With optB88-vdW, we obtain for a sheet of graphite (C) (P63/mmc) (5 layers) (remark: doubtful) a cleavage energy of 0.51 J/m².
With PET-MAD-S 1.6+D3(BJ) (machine-learned potential), we obtain for a 2D sheet of WAsBr (P6$_3$mc) (3-layer) a cleavage energy of 0.47 J/m².
Calculations on a 2D sheet of CdCl2-type CdBr$_2$ (1-layer-thick film) with r2SCAN+D3(BJ) yield a cleavage energy of 0.19 J/m².
Calculations on a 2D sheet of bismuth tantalum selenide (BiTaSe$_4$) (Cm) (2-layer) with PBE+D3(BJ) yield a cleavage energy of 0.45 J/m².
Calculations on a 2D sheet of TaTiS$_2$Se$_2$ (C2/m) (2-layer) with PBE+D3(BJ) yield a cleavage energy of 0.58 J/m².
With PBE+D3(BJ), we obtain for a sheet of 2H-PbI2 (P-3m1) (2 layers) a cleavage energy of 0.21 J/m².
Calculations on a 2D sheet of hafnium tantalum selenide (HfTaSe$_4$) (P2/m) (4-layer) with PBE+D3(BJ) yield a cleavage energy of 0.56 J/m².
With DFT-LDA, we obtain for a sheet of Pt2Se3Te (P3m1) (2 layers) a cleavage energy of 0.59 J/m².
Calculations on a 2D sheet of beta-InSe (2-layer) with PBE+D3(BJ) yield a cleavage energy of 0.30 J/m².
With PBE+D3(BJ), we obtain for a sheet of GeSSe (P3m1) (3 layers) a cleavage energy of 0.39 J/m².
Calculations on a 2D sheet of MoAsBr (R3m) (4-layer) with PET-MAD-S 1.6+D3(BJ) (machine-learned potential) yield a cleavage energy of 0.57 J/m².
Calculations on a sheet of As2Te3 (C2/m) (2 layers) with PBE+D3(BJ) yield a cleavage energy of 0.60 J/m².